Simulation summary

Crystal, Method, n-SBH [eV]
Sb(0001)/rock salt-type CaO(001), r2SCAN+rVV10 with HSE06 band edges, 3.98